Calculated properties

| Compound | Space group | Theory | Result |
|---|---|---|---|
| Cu2MgSiTe4 | I-42m | r2SCAN+rVV10 | shear modulus of elasticity 22.5 GPa; tensile modulus 59.3 GPa; Poisson ratio 0.32; crystal density 5.23 g/cm3; bulk modulus B 55.0 GPa; universal elastic anisotropy (AU) 0.79 |
| InHgPSe | No. 160 | r2SCAN+rVV10 | shear modulus of elasticity 22.8 GPa; tensile modulus 61.0 GPa; Poisson ratio 0.34; crystal density 6.54 g/cm3; bulk modulus B 61.5 GPa; universal elastic anisotropy (AU) 0.99 |
| AuAgY | No. 63 | r2SCAN meta-GGA | shear modulus of elasticity 33.6 GPa; tensile modulus 90.1 GPa; Poisson ratio 0.34; crystal density 10.4 g/cm3; bulk modulus B 92.5 GPa; universal elastic anisotropy (AU) 1.2 |
| Cu2RhZr3 | No. 65 | r2SCAN meta-GGA | shear modulus of elasticity 35.3 GPa; tensile modulus 97.7 GPa; Poisson ratio 0.38; crystal density 8.01 g/cm3; bulk modulus B 139 GPa; universal elastic anisotropy (AU) 0.53 |
| Sn3BaO4 | No. 164 | r2SCAN meta-GGA | shear modulus of elasticity 8 GPa; tensile modulus 20 GPa |
| CeAu3Al7 | R-3c | r2SCAN meta-GGA | shear modulus of elasticity 70.6 GPa; tensile modulus 174 GPa; Poisson ratio 0.23; crystal density 7.59 g/cm3; bulk modulus B 107 GPa; universal elastic anisotropy (AU) 0.25 |
| Mg7TiH16 | Fm-3m | r2SCAN meta-GGA | shear modulus of elasticity 34.6 GPa; tensile modulus 88.8 GPa; Poisson ratio 0.28; crystal density 1.90 g/cm3; bulk modulus B 68.5 GPa; universal elastic anisotropy (AU) 3.4 |
| RuTh3SrS3 | No. 123 | r2SCAN+rVV10 | shear modulus of elasticity 41 GPa; tensile modulus 106 GPa |
| TiTa4W3 | Pmmm | r2SCAN meta-GGA | shear modulus of elasticity 81.5 GPa; tensile modulus 218 GPa; Poisson ratio 0.34; crystal density 16.2 g/cm3; bulk modulus B 228 GPa; universal elastic anisotropy (AU) 0.06 |
| NbBiBa2O6 | No. 12 | r2SCAN meta-GGA | shear modulus of elasticity 43.4 GPa; tensile modulus 117 GPa; Poisson ratio 0.35; crystal density 7.08 g/cm3; bulk modulus B 133 GPa; universal elastic anisotropy (AU) 1.2 |
| Ni2Pd3Pt | C2/m | r2SCAN meta-GGA | shear modulus of elasticity 69.5 GPa; tensile modulus 186 GPa; Poisson ratio 0.34; crystal density 12.7 g/cm3; bulk modulus B 189 GPa; universal elastic anisotropy (AU) 0.84 |
| C26H39Cl2N2O4Y | No. 5 | r2SCAN+rVV10 | shear modulus of elasticity 4.7 GPa; tensile modulus 12.5 GPa; Poisson ratio 0.33; crystal density 1.52 g/cm3; bulk modulus B 11.8 GPa; universal elastic anisotropy (AU) 0.78 |
| BiMnSe2I | C2/m | r2SCAN+rVV10 | shear modulus of elasticity 23.0 GPa; tensile modulus 57.6 GPa; Poisson ratio 0.25; crystal density 6.66 g/cm3; bulk modulus B 38.2 GPa; universal elastic anisotropy (AU) 0.50 |
| yttrium oxytelluride | No. 164 | r2SCAN meta-GGA | shear modulus of elasticity 62 GPa; tensile modulus 154 GPa |
| Rh3Mg3Sb | No. 166 | r2SCAN meta-GGA | shear modulus of elasticity 55.8 GPa; tensile modulus 145 GPa; Poisson ratio 0.30; crystal density 7.01 g/cm3; bulk modulus B 118 GPa; universal elastic anisotropy (AU) 0.28 |
| Rh5Y | No. 191 | r2SCAN meta-GGA | shear modulus of elasticity 81 GPa; tensile modulus 214 GPa |
| Ga2Cr | No. 123 | r2SCAN meta-GGA | shear modulus of elasticity 52.7 GPa; tensile modulus 128 GPa; Poisson ratio 0.21; crystal density 6.18 g/cm3; bulk modulus B 73.2 GPa; universal elastic anisotropy (AU) 2.6 |
| VPd5Se | P4/mmm | GGA-PBEsol | shear modulus of elasticity 53 GPa; tensile modulus 142 GPa |
| Ir5Al8 | Pm-3m | r2SCAN meta-GGA | shear modulus of elasticity 76 GPa; tensile modulus 200 GPa |
| Zn5PdMg2 | No. 139 | r2SCAN meta-GGA | shear modulus of elasticity 18.3 GPa; tensile modulus 51.3 GPa; Poisson ratio 0.40; crystal density 6.57 g/cm3; bulk modulus B 85.9 GPa; universal elastic anisotropy (AU) 34 |
| Au3Tl3P2 | R-3m | r2SCAN+rVV10 | shear modulus of elasticity 4 GPa; tensile modulus 11 GPa |
| C14H12CuN8S2 | C2/c | r2SCAN+rVV10 | shear modulus of elasticity 6.2 GPa; tensile modulus 16.4 GPa; Poisson ratio 0.33; crystal density 1.77 g/cm3; bulk modulus B 15.4 GPa; universal elastic anisotropy (AU) 1.1 |
| WNb4Si3 | No. 140 | r2SCAN meta-GGA | shear modulus of elasticity 120 GPa; tensile modulus 305 GPa |
| Al6IrCo5 | No. 65 | r2SCAN meta-GGA | shear modulus of elasticity 130 GPa; tensile modulus 314 GPa; Poisson ratio 0.21; crystal density 7.60 g/cm3; bulk modulus B 181 GPa; universal elastic anisotropy (AU) 0.27 |